Calculated properties

orthorhombic B3H12KSr in Pna21, orthorhombic / r2SCAN / average QTAIM atomic volume of K: 22.7 Å³ / average QTAIM atomic volume of Sr: 18.1 Å³ / average QTAIM atomic volume of B: 3.8 Å³ / average QTAIM atomic volume of H: 10.9 Å³
monoclinic Co3MnPd2 in C2/m, monoclinic / HISS / calculated band gap: 0.00 eV
cubic LuB12 (lutetium dodecaboride) in Fm-3m, cubic, (001) slab, 3.7 Å thick / HSE06 (remark: doubtful: it includes the strain energy of another functional's geometry) / surface formation energy: 4.01 J/m2
tetragonal Ru4Sc5Y in P4/mmm, tetragonal / r2SCAN / reflectivity (450 nm): 42 % / reflectivity (550 nm): 44 % / reflectivity (633 nm): 40 % / reflectivity (650 nm): 41 %